Calculated properties

At the DFT (r2SCAN) level, calcium magnesium zinc germanide (Ca$_2$MgZn$_3$Ge$_4$) (P-4m2, #115) shows a stiffness matrix element C$_{11}$ of 102 GPa, a stiffness matrix element C$_{12}$ of 55.8 GPa, a stiffness matrix element C$_{13}$ of 31.8 GPa, a stiffness matrix element C$_{33}$ of 146 GPa, a stiffness matrix element C$_{44}$ of 30.2 GPa and a stiffness matrix element C$_{66}$ of 28.5 GPa.
According to DFT (r2SCAN), intermetallic Ca$_3$La$_2$Rh$_2$ (C2/m, #12) has a stiffness matrix element C$_{46}$ of -2.9 GPa.
According to DFT (r2SCAN), yttrium tin fluoride (Y$_2$SnF$_8$) (C2/m, #12) has a stiffness matrix element C$_{11}$ of 94.6 GPa, a stiffness matrix element C$_{12}$ of 66.5 GPa, a stiffness matrix element C$_{13}$ of 56.4 GPa, a stiffness matrix element C$_{22}$ of 182 GPa, a stiffness matrix element C$_{23}$ of 78.7 GPa and a stiffness matrix element C$_{33}$ of 139 GPa.
At the DFT (r2SCAN) level, titanium tungsten germanide (Ti$_2$WGe$_2$) (P4/mbm, #127) shows a stiffness matrix element C$_{11}$ of 279 GPa, a stiffness matrix element C$_{12}$ of 206 GPa, a stiffness matrix element C$_{13}$ of 102 GPa, a stiffness matrix element C$_{33}$ of 249 GPa, a stiffness matrix element C$_{44}$ of 121 GPa and a stiffness matrix element C$_{66}$ of 115 GPa.
According to r2SCAN+U, NaFeF3 (Cmcm) has a stiffness matrix element C$_{44}$ of 20.6 GPa, a stiffness matrix element C$_{55}$ of 16.9 GPa and a stiffness matrix element C$_{66}$ of 33.6 GPa.
According to DFT (r2SCAN), intermetallic VFePd$_2$ (P4/mmm, #123) has a stiffness matrix element C$_{11}$ of 234 GPa, a stiffness matrix element C$_{12}$ of 148 GPa, a stiffness matrix element C$_{13}$ of 127 GPa, a stiffness matrix element C$_{33}$ of 279 GPa, a stiffness matrix element C$_{44}$ of 118 GPa and a stiffness matrix element C$_{66}$ of 136 GPa.
At the DFT (r2SCAN) level, InLiO$_7$P$_2$ (P2$_1$, #4) shows a stiffness matrix element C$_{46}$ of -9.4 GPa.
According to r2SCAN+rVV10, rubidium copper vanadium sulfide (Rb$_2$CuVS$_4$) (Fddd, #70) has a stiffness matrix element C$_{11}$ of 89.6 GPa, a stiffness matrix element C$_{12}$ of 18.8 GPa, a stiffness matrix element C$_{13}$ of 10.9 GPa, a stiffness matrix element C$_{22}$ of 33.1 GPa, a stiffness matrix element C$_{23}$ of 13.3 GPa and a stiffness matrix element C$_{33}$ of 34.9 GPa.